formula; symmetry; method; refractive index along the a axis at 589 nm; index of refraction for b-polarized light (589 nm); refractive index for 589 nm light polarised parallel to the c-axis
F2 K5 O4 Rh1; Amm2, orthorhombic; r2SCAN shifted to the HSE06 gap; 1.77; 1.73; 1.81